Computed values

HfZrVSe6 (R3), on the lattice of HfZrTaSe6; PBEsol+DMFT; Sommerfeld coefficient γ: 54.765 mJ/(mol K²)